We ran LDA on tetragonal Li2MnCl4 (lithium manganese chloride) [#121] (+2.4% (001) biaxial strain) and found that its total magnetic moment per atom is 0.71 μB per atom.

When tetragonal intermetallic Ti3TcZn2 [#123] is calculated with r²SCAN, the total magnetic moment per atom is 0.00 μB per atom.